Simulation summary

formula & space group & theory & result \\
\hline
intermetallic Co2Fe & C2/c & DFT-PBEsol & unit cell volume (Z = 4) 128.3 Å³ \\
intermetallic TcCo4Sn6 & I-42m & DFT (r2SCAN) & volume of the unit cell 398.0 Å³; number of formula units Z 2 \\